{"compound": "Co3Sn2S2", "space_group": "No. 166", "method": "DFT (r2SCAN)", "rigidity modulus [GPa]": 63.4, "E-modulus [GPa]": 160, "Poisson ratio (ν)": 0.26, "ρ [g/cc]": 7.36, "inverse volume compressibility [GPa]": 113, "universal anisotropy index A^U": 0.23, "measured": "density = 7.25 g/cm³ (rhombohedral, 298 K, calculated from X-ray cell)"}
{"compound": "Mg2Ir5GaB2", "space_group": "No. 127", "method": "DFT (r2SCAN)", "rigidity modulus [GPa]": 120, "E-modulus [GPa]": 308, "Poisson ratio (ν)": 0.28, "ρ [g/cc]": 14.1, "inverse volume compressibility [GPa]": 236, "universal anisotropy index A^U": 0.12}
{"compound": "CaTi4(AsO4)6", "space_group": "No. 148", "method": "DFT (r2SCAN)", "rigidity modulus [GPa]": 44.6, "E-modulus [GPa]": 108, "Poisson ratio (ν)": 0.20, "ρ [g/cc]": 3.64, "inverse volume compressibility [GPa]": 57.9, "universal anisotropy index A^U": 0.37}
{"compound": "Ca2Th2AsSe3", "space_group": "No. 139", "method": "r²SCAN+rVV10", "rigidity modulus [GPa]": 44, "E-modulus [GPa]": 111}
{"compound": "ErTiSi", "space_group": "P4/nmm", "method": "DFT (r2SCAN)", "rigidity modulus [GPa]": 62, "E-modulus [GPa]": 154}
{"compound": "SrY2Zn6", "space_group": "No. 191", "method": "DFT (r2SCAN)", "rigidity modulus [GPa]": 25.3, "E-modulus [GPa]": 66.5, "Poisson ratio (ν)": 0.31, "ρ [g/cc]": 5.72, "inverse volume compressibility [GPa]": 55.5, "universal anisotropy index A^U": 0.69}
{"compound": "BaCu2Ga", "space_group": "R-3m", "method": "DFT (r2SCAN)", "rigidity modulus [GPa]": 22.5, "E-modulus [GPa]": 59.5, "Poisson ratio (ν)": 0.32, "ρ [g/cc]": 6.17, "inverse volume compressibility [GPa]": 54.3, "universal anisotropy index A^U": 4.3}
{"compound": "SrBiO3", "space_group": "No. 14", "method": "DFT (r2SCAN)", "rigidity modulus [GPa]": 55.6, "E-modulus [GPa]": 145, "Poisson ratio (ν)": 0.30, "ρ [g/cc]": 7.39, "inverse volume compressibility [GPa]": 121, "universal anisotropy index A^U": 0.20}
{"compound": "Ti4Mn2Ga5", "space_group": "No. 10", "method": "DFT (r2SCAN)", "rigidity modulus [GPa]": 50.6, "E-modulus [GPa]": 131, "Poisson ratio (ν)": 0.30, "ρ [g/cc]": 6.30, "inverse volume compressibility [GPa]": 109}
{"compound": "Mo2Fe3Ge", "space_group": "No. 166", "method": "DFT (r2SCAN)", "rigidity modulus [GPa]": 111, "E-modulus [GPa]": 283, "Poisson ratio (ν)": 0.27, "ρ [g/cc]": 9.07, "inverse volume compressibility [GPa]": 206, "universal anisotropy index A^U": 0.05}
{"compound": "K2PtCl6-type rubidium hexachlorotellurate", "method": "r²SCAN+rVV10", "rigidity modulus [GPa]": 9.5, "E-modulus [GPa]": 24.2, "Poisson ratio (ν)": 0.27, "ρ [g/cc]": 3.25, "inverse volume compressibility [GPa]": 17.9, "universal anisotropy index A^U": 0.32, "measured": "density = 3.146 g/cm³"}
{"compound": "Ba4Bi3O10", "space_group": "No. 139", "method": "DFT (r2SCAN)", "rigidity modulus [GPa]": 55.1, "E-modulus [GPa]": 141, "Poisson ratio (ν)": 0.28, "ρ [g/cc]": 7.51, "inverse volume compressibility [GPa]": 109, "universal anisotropy index A^U": 0.22}
{"compound": "Cs2ZrW3O12", "space_group": "No. 5", "method": "DFT (r2SCAN)", "rigidity modulus [GPa]": 51.9, "E-modulus [GPa]": 131, "Poisson ratio (ν)": 0.26, "ρ [g/cc]": 6.32, "inverse volume compressibility [GPa]": 91.2, "universal anisotropy index A^U": 0.74}
{"compound": "ordered Sc3SiSe0.5S1.5", "space_group": "No. 12", "method": "DFT (r2SCAN)", "rigidity modulus [GPa]": 60.7, "E-modulus [GPa]": 149, "Poisson ratio (ν)": 0.22, "ρ [g/cc]": 3.62, "inverse volume compressibility [GPa]": 89.9, "universal anisotropy index A^U": 0.40}
{"compound": "GdScV2Ge2", "space_group": "No. 107", "method": "DFT (r2SCAN)", "rigidity modulus [GPa]": 55, "E-modulus [GPa]": 136}
{"compound": "AgCrSnSe4", "space_group": "No. 74", "method": "DFT (r2SCAN)", "rigidity modulus [GPa]": 24.3, "E-modulus [GPa]": 64.9, "Poisson ratio (ν)": 0.33, "ρ [g/cc]": 5.91, "inverse volume compressibility [GPa]": 64.9, "universal anisotropy index A^U": 0.71, "measured": "AgCrSnSe4 (spinel, Fd-3m): density = 5.978 g/cm³ (X-ray density)"}
{"compound": "TiNbNi", "space_group": "No. 69", "method": "DFT (r2SCAN)", "rigidity modulus [GPa]": 58.6, "E-modulus [GPa]": 158, "Poisson ratio (ν)": 0.35, "ρ [g/cc]": 7.33, "inverse volume compressibility [GPa]": 178, "universal anisotropy index A^U": 0.80}
{"compound": "SrSn3Se4", "space_group": "No. 6", "method": "r²SCAN+rVV10", "rigidity modulus [GPa]": 19.6, "E-modulus [GPa]": 49.1, "Poisson ratio (ν)": 0.25, "ρ [g/cc]": 5.69, "inverse volume compressibility [GPa]": 31.4, "universal anisotropy index A^U": 2.0}
{"compound": "thorium dodecaboride", "space_group": "No. 225", "method": "DFT (r2SCAN)", "rigidity modulus [GPa]": 220, "E-modulus [GPa]": 502, "Poisson ratio (ν)": 0.14, "ρ [g/cc]": 5.48, "inverse volume compressibility [GPa]": 235, "universal anisotropy index A^U": 0.09}
{"compound": "NaNi(SO4)F", "space_group": "No. 15", "method": "r²SCAN+U", "rigidity modulus [GPa]": 35.4, "E-modulus [GPa]": 91.9, "Poisson ratio (ν)": 0.30, "ρ [g/cc]": 3.60, "inverse volume compressibility [GPa]": 73.1, "universal anisotropy index A^U": 0.96}
{"compound": "Mn2FeSi", "space_group": "No. 216", "method": "DFT (r2SCAN)", "rigidity modulus [GPa]": 100, "E-modulus [GPa]": 241, "Poisson ratio (ν)": 0.21, "ρ [g/cc]": 7.13, "inverse volume compressibility [GPa]": 136, "universal anisotropy index A^U": 1.5}
{"compound": "Y3PtGa3Sn2", "space_group": "P-62m", "method": "DFT (r2SCAN)", "rigidity modulus [GPa]": 26.8, "E-modulus [GPa]": 71.7, "Poisson ratio (ν)": 0.34, "ρ [g/cc]": 7.56, "inverse volume compressibility [GPa]": 73.7, "universal anisotropy index A^U": 3.9}
{"compound": "Sn4Sb", "space_group": "No. 166", "method": "DFT (r2SCAN)", "rigidity modulus [GPa]": 24, "E-modulus [GPa]": 61}
{"compound": "MnHf3N4", "space_group": "No. 221", "method": "DFT (r2SCAN)", "rigidity modulus [GPa]": 169, "E-modulus [GPa]": 418}
{"compound": "Pd7Te", "space_group": "No. 225", "method": "DFT (PBEsol)", "rigidity modulus [GPa]": 36, "E-modulus [GPa]": 102}
{"compound": "ScRhCuSn", "space_group": "F-43m", "method": "DFT (r2SCAN)", "rigidity modulus [GPa]": 40.4, "E-modulus [GPa]": 110, "Poisson ratio (ν)": 0.37, "ρ [g/cc]": 8.36, "inverse volume compressibility [GPa]": 140, "universal anisotropy index A^U": 2.1}